Calculated properties

crystal; space group; functional; result
olivine-type sodium tetrachlorozincate; -; r²SCAN; "hole eff. mass (a direction) 3.3 m0; effective hole mass parallel to b 3.9 m0; effective hole mass along the crystallographic c axis 4.1 m0"
monoclinic Sr2AgWO6; C2/m; r²SCAN; "hole effective mass at 6 degrees from the crystallographic c direction 0.84 m0; effective hole mass parallel to b 5.3 m0; hole mass 6° off the bc-plane normal 10 m0"
triclinic Cu7V6O19; P-1; r2SCAN+U; "hole effective mass mh* at 6° to the [111] axis 5.2 m0; hole effective mass mh* at 25° to the [01−1] axis 14 m0; hole band mass in a direction inclined at 21° to [100] 15 m0"
Ag2CuAlO4; P2/m; r²SCAN; "effective hole mass parallel to b 0.96 m0; hole effective mass at 10 degrees from the crystallographic c direction 1.1 m0; hole mass 10° off the bc-plane normal 7.7 m0"
KNaNbF6; C2/c; r²SCAN; hole mass 4° off the bc-plane normal 25 m0
orthorhombic Bi3AlO6; Cmc2_1; r²SCAN; "effective hole mass along the crystallographic c axis 1.9 m0; effective hole mass parallel to b 2.4 m0; hole eff. mass (a direction) 3.5 m0"
AgBiFe2O6(O2); P1; r2SCAN+U; "hole effective mass mh* at 17° to the [01−1] axis 2.6 m0; hole effective mass mh* at 8° to the [111] axis 3.2 m0; hole mass 22° off the bc-plane normal 6.9 m0"
trigonal LiTlPbCl6; P-31c; r2SCAN+rVV10; "m* of holes parallel to the (001) plane 1.6 m0; effective hole mass along the crystallographic c axis 0.79 m0"
C12H26O2; P21/c; r2SCAN+rVV10; "effective hole mass parallel to b 6.2 m0; hole eff. mass (a direction) 9.9 m0; hole effective mass mh* normal to the (001) plane 41 m0"
monoclinic GdIrCl6; C2; r2SCAN+rVV10; "hole effective mass at 12 degrees from the crystallographic c direction 1.6 m0; hole mass 12° off the bc-plane normal 2.5 m0; effective hole mass parallel to b 14 m0"
monoclinic Na5GeAs3; P2_1/c; r²SCAN; "effective hole mass parallel to b 0.59 m0; hole eff. mass (14° from ab-plane normal) 2.1 m0; hole band mass in a direction inclined at 14° to [100] 3.2 m0"
monoclinic CsScP2Se2S5; C2; r2SCAN+rVV10; "hole effective mass along a* 1.4 m0; effective hole mass parallel to b 1.7 m0; effective hole mass along the crystallographic c axis 2.5 m0"
tetragonal Rb2LaNb2O7Cl; P4/mmm; r²SCAN; m* of holes parallel to the (001) plane 1.7 m0
monoclinic RbLu(SO4)2; P2/c; r²SCAN; "hole effective mass at 2 degrees from the crystallographic c direction 6.9 m0; effective hole mass parallel to b 40 m0"
TlPbScCl6; P-31c; r2SCAN+rVV10; "m* of holes parallel to the (001) plane 1.1 m0; effective hole mass along the crystallographic c axis 3.4 m0"
rhombohedral Y2MgVO6; R-3; r2SCAN+U; "m* of holes parallel to the (001) plane 8.2 m0; effective hole mass along the crystallographic c axis 10 m0"
orthorhombic Tm3O4Cl; Cmcm; r²SCAN; "hole eff. mass (a direction) 1.3 m0; effective hole mass parallel to b 2.0 m0; effective hole mass along the crystallographic c axis 4.4 m0"
triclinic C8H7BrO2Ru; P-1; r2SCAN+rVV10; "hole effective mass at 8 degrees from the crystallographic c direction 7.0 m0; hole effective mass at 18° from the b axis 26 m0"
triclinic C7H8AuBrN2; P-1; r2SCAN+rVV10; "hole effective mass mh* at 6° to the [01−1] axis 4.2 m0; hole mass 5° off the bc-plane normal 7.8 m0; hole effective mass mh* at 13° to the [011] axis 28 m0"
BaHg2F8; C2; r²SCAN; "effective hole mass parallel to b 13 m0; effective hole mass along the crystallographic c axis 44 m0"
monoclinic C8H16N2O6Zn; P2_1/c; r2SCAN+rVV10; "effective hole mass parallel to b 2.1 m0; hole eff. mass (a direction) 2.9 m0"
ZnScInO4; Imma; r²SCAN; "effective hole mass parallel to b 2.4 m0; hole eff. mass (a direction) 5.0 m0; effective hole mass along the crystallographic c axis 5.2 m0"
C6H8Cl2N4; C2/c; r2SCAN+rVV10; "effective hole mass along the crystallographic c axis 1.4 m0; effective hole mass parallel to b 2.0 m0; hole effective mass along a* 38 m0"
monoclinic MnNbO4; P2/c; r2SCAN+U; "hole effective mass mh* at 8° to the [10−1] axis 0.57 m0; effective hole mass parallel to b 1.2 m0; hole effective mass mh* at 5° to the [101] axis 5.2 m0"